First-principles data

Within DFT (PBEsol), tetragonal iron(II) fluoride (FeF₂) [P4₂/mnm] is found to have a unit cell volume (6 atoms) of 71.02 Å³ and a volume per atom of 11.84 Å³.
Within PBE+D3(BJ), rhombohedral indium monotelluride (InTe) [R3m] is found to have a volume of the conventional unit cell (hexagonal axes, 12 atoms) of 422.1 Å³.
Sr2IrO4 [I4/mmm] was studied in r2SCAN meta-GGA, where its unit cell volume (Z = 2) equals 193.8 Å³.
rhombohedral BeHg₂Mg₂Te₅ [R3m] was studied in DFT (PBE), where its volume of the unit cell (hexagonal axes, 30 atoms) equals 993.8 Å³.
Within r2SCAN meta-GGA, tetragonal Hf₂Te [P4/nmm] is found to have a cell volume V of 152.4 Å³ and a number of formula units Z of 2.
Within r2SCAN+rVV10, hexagonal KTaSe₂ [P6₃/mmc] is found to have a cell volume (8 atoms) of 178.2 Å³.
monoclinic KFeSe₂ [C2/c] was studied in DFT (PBEsol), where its unit-cell volume (16 atoms) equals 410.0 Å³.
cubic CuAl₅O₈ [F4̄3m] was studied in PBEsol+D3(BJ), where its cell volume V equals 509.6 Å³ and its number of atoms in the cell equals 56.